DFT results

Ge4Sn2S4TeSe (Cm); PET-OMAD-S (machine-learned potential); cell volume 539.0 Å³; number of formula units Z 2
Al4Ba9 (I4/m); r²SCAN; unit-cell volume 1140 Å³; number of formula units Z 2
CrCo2 (Fmmm); HSE06; unit cell volume 122.3 Å³; number of atoms in the cell 12
GeMnNaO4 (Cmcm); PBE+U; unit cell volume (28 atoms) 335.2 Å³
Ta4C2N (P63/mmc); r2SCAN+rVV10; unit cell volume 169.1 Å³; number of atoms in the cell 14
MgCdS2 (P4/mmm); LDA; unit cell volume 72.41 Å³; number of formula units Z 1
O2Sn (Ibam); vdW-DF3-opt2; volume of the conventional unit cell 624.8 Å³; number of atoms in the cell 36
K2LiScBr6 (I4/m); PBEsol; unit-cell volume (20 atoms) 570.4 Å³
MoS4W (P-6m2); r2SCAN+D4; volume of the conventional unit cell 109.1 Å³; number of formula units Z 1
As4GeSiZn2 (I-42m); r²SCAN; unit cell volume 351.8 Å³; number of formula units Z 2
O2Ta (P-3m1); rVV10; volume of the conventional unit cell 38.49 Å³; number of formula units Z 1; volume per atom 12.83 Å³
Ga3Y5 (C2/m); r²SCAN; conventional cell volume 839.4 Å³; number of formula units Z 4